Calculated properties

Within r2SCAN+U, CoTiV4O12 (space group C2) is found to have an elastic constant (C11) of 107 GPa, an elastic constant (C12) of 56.8 GPa, an elastic constant (C13) of 31.9 GPa, an elastic constant (C22) of 109 GPa, an elastic constant (C23) of 31.1 GPa and an elastic constant (C33) of 91.5 GPa.

Within r2SCAN with HSE06 band edges, Mg on Y's site in Y4Al2O9 (space group P21/c) (site 4e at 0.34 0.13 0.94) (remark: further charges may be stable) is found to have an emission width at 300 K (electron capture at charge 0) of 0.73 eV.

MgNi$_{2}$O$_{4}$ (space group Pbcm) was studied in r2SCAN+U, where its magnetisation equals 0.37 T.

Within DFT-r2SCAN, Zn3CoMn3O7 (space group P63) is found to have a largest atomic moment of 3.92 μB, a magnetisation of 0.00 T and a lead of parallel spins over the best other order of -129 meV per magnetic atom.

Mg$_{3}$Pd$_{12}$W (space group P4/mmm) was studied in DFT-r2SCAN, where its plasma frequency equals 3.28 eV, its rms Fermi velocity equals 3.05 ×10⁵ m/s, its resistivity times mean free path equals 17.0 ×10⁻¹⁶ Ω m², its lowest plasma frequency equals 2.39 eV, its highest plasma frequency equals 3.65 eV and its resistivity times mean free path along best axis equals 14.6 ×10⁻¹⁶ Ω m².

Experiment gives CeIn3 (Pm-3m) a formation enthalpy of -47.88 kcal/mol, or -0.5191 eV/atom (AuCu3 type, 298 K, DTA). CeIn$_{3}$ (space group Pm$\bar{3}$m) was studied in DFT-PBEsol, where its formation energy equals -0.4 eV/atom.

HfNb6Sn6 (space group P6/mmm) was studied in DFT-r2SCAN, where its mean Bader charge (Hf) equals 1.37 e, its mean Bader charge (Nb) equals 0.52 e and its mean Bader charge (Sn) equals -0.75 e.

BaGa$_{2}$Sn$_{2}$ (space group I4/mmm) was studied in DFT-HSE06, where its theoretical band gap equals 0.0 eV.

Rh$_{2}$SrY (space group P4/mmm) was studied in DFT-r2SCAN, where its absorption of a small sphere in water (400 to 700 nm) equals 25 μm²/μm³ and its absorption of a small sphere in water (700 to 1350 nm) equals 7.4 μm²/μm³.

Within DFT-r2SCAN, Au$_{4}$Rh (space group I4/m) is found to have a mean Bader charge (Rh) of 0.16 e and a mean Bader charge (Au) of -0.04 e.

V$_{3}$O$_{7}$ (trivanadium heptoxide) (space group Pmmn) was studied in DFT-HSE06, where its theoretical least direct gap equals 2.43 eV.

Recoil-free γ-ray resonance absorption by iridium-193 in Br$_{6}$IrKNa (space group P312) was studied in r2SCAN+rVV10, where its isomer shift against Ir metal (Ir) equals -1.30 mm/s.

Within DFT-r2SCAN, B$_{2}$CrW$_{2}$ (space group P4/mbm) is found to have an electrons per atom (filled shells, W 5d) of 4.9, a band centre from the Fermi level (filled shells, W 5d) of -4.19 eV, an electrons per atom (filled shells, Cr 3d) of 5.1, a band centre from the Fermi level (filled shells, Cr 3d) of -2.65 eV, an electrons per atom (filled shells, B 2p) of 2.6 and a band centre from the Fermi level (filled shells, B 2p) of -5.26 eV.

BiRhSr (space group P2$_{1}$/c) was studied in r2SCAN+rVV10, where its field gradient Vzz (Bi) equals 41.2 ×10²¹ V/m², its field gradient's asymmetry (Bi) equals 0.93, its quadrupole coupling size (Bi) equals 421 MHz and its highest NQR line (Bi) equals 65.0 MHz.

BaIr$_{4}$Sn$_{6}$ (space group I$\bar{4}$2m) was studied in DFT-r2SCAN, where its electrons per atom (filled shells, Sn 5p) equals 2.6 and its band centre from the Fermi level (filled shells, Sn 5p) equals -3.76 eV.

rhombohedral lithium iron(III) phosphate was studied in r2SCAN+U, where its mean Bader charge (Li) equals 0.91 e, its mean Bader charge (Fe) equals 2.06 e, its mean Bader charge (P) equals 3.89 e and its mean Bader charge (O) equals -1.54 e.

Within MACE-MPA-0 (machine-learned potential), HIrS$_{2}$ (space group R3m) (remark: doubtful: it relaxed to a cell whose proportions differ from the given one's by over 8%) is found to have a lowest optical phonon at the zone centre (negative if imaginary) of 259.5 cm⁻¹.

HgMg$_{3}$Te$_{4}$ (space group R3m) (temperature: 300, bands: hse06, carriers: electrons, doping: 19) was studied in strained cells' levels (r2SCAN, without spin-orbit coupling), where its electrons' deformation potential equals 3.7 eV.

A P-on-S substitution (PS) in HP2-silicon disulfide (site multiplicity 4, Wyckoff letter e, coordinates 0.41 0.14 0.58) was studied in r2SCAN with HSE06 band edges, where its emission width at 300 K (hole capture at charge -1) equals 0.39 eV.

Cu$_{2}$MgSe$_{4}$Si (space group I$\bar{4}$2m) (at T = 300 K) was studied in DFT-r2SCAN, where its frequency below which heat is carried (50%) equals 30 cm-1 and its frequency below which heat is carried (90%) equals 81 cm-1.

Within DFT-r2SCAN, Al$_{6}$Ga$_{5}$Y$_{3}$ (space group Pmmn) is found to have a mean Bader charge (Y) of 1.54 e, a mean Bader charge (Ga) of -1.76 e and a mean Bader charge (Al) of 0.70 e.

A sheet of ThBrCl (space group P21/m) (2 layers) was studied in rVV10, where its cleavage energy equals 0.3 J/m2.

Within r2SCAN-L, fluorite-type PtSn$_{2}$ (remark: doubtful) is found to have a density of states within about 0.4 eV of the Fermi level of 0.426 states/eV per atom.

Within DFT-PBEsol, Zr6Au3C4 (space group R-3m) is found to have a bulk modulus of 175 GPa.